DFT results

| formula | space group | functional | result |
|---|---|---|---|
| Pb4O2F2IBr | Cmm2 | SevenNet-0+D3(BJ) (machine-learned potential) | unit cell volume 453.0 Å³; number of formula units Z 2 |
| silver copper indium sulfide AgCuIn2S4 | I-42m | PET-MAD-S 1.6 (machine-learned potential) | cell volume V 364.7 Å³; number of formula units Z 2; volume per atom 22.79 Å³ |
| PtPd3Ge2Si2 | Amm2 | DFT-PBEsol | volume of the unit cell (16 atoms) 236.2 Å³ |
| C15 HfV2 | Fd-3m | DFT-PBEsol | volume of the conventional unit cell (24 atoms) 378.9 Å³; volume per atom 15.79 Å³ |